Computed values

Compound, Space group, Case, Functional, M_tot per cell [Bohr magnetons], Largest on-site spin moment [Bohr magnetons]
LaPbSbO6, P312, "H_i[0] center, supercell of 27 atoms", r2SCAN, 1, 0.197